Formula	Space group	Theory	Modulus of rigidity (G) [GPa]	Elastic modulus (E) [GPa]
C1 Co3 Sc1	Cmcm	r2SCAN meta-GGA	63	168
ThCoRuB2	C2/c	r2SCAN meta-GGA	50	139
Al2 Pd5 Tl1	P4/mmm	r2SCAN meta-GGA	43	118
NaOH	Pbcm	r2SCAN+rVV10	28	69
Pb1 Sb2 Te4	R3̄m	r2SCAN+rVV10	22	54
HgCdTe2	P212121	r2SCAN+rVV10	10.8	27.9
B2 Ba2 O6 Yb1	C2/m	r2SCAN meta-GGA	39	103
K1 P1 Pb1 S4	Pnma	r2SCAN+rVV10	7	18